Simulation summary

At the r²SCAN level, MgGa2GeN4 (Pm) shows a volume of the conventional unit cell (8 atoms) of 92.79 Å³.
According to r²SCAN, K4CuSi2O7 (P-1) has a volume of the conventional unit cell (Z = 1) of 233.9 Å³.
At the GGA-PBEsol level, Ga3Al2AsBi4 (Imm2) shows a volume of the conventional unit cell (Z = 2) of 597.0 Å³.
At the GGA-PBE level, PdPtSi2 (Pmn2_1) shows a volume of the conventional unit cell of 121.7 Å³ and a number of atoms in the cell of 8.
According to r²SCAN, Cu3Cr3Te8 (R-3m) has a volume of the conventional unit cell (hexagonal axes, 42 atoms) of 1045 Å³ and a volume per atom of 24.88 Å³.
At the HSE06 level, ZnGaSiN3 (Cc) shows a volume of the conventional unit cell of 255.8 Å³ and a number of formula units Z of 4.
According to HSE06, BaPbRhGe2 (I4mm) has a volume of the conventional unit cell of 235.3 Å³, a number of formula units Z of 2 and a volume per atom of 23.53 Å³.
According to HSE06, LiAg7Ta4Nb4O24 (I4mm) has a volume of the conventional unit cell (80 atoms) of 996.0 Å³ and a volume per atom of 12.45 Å³.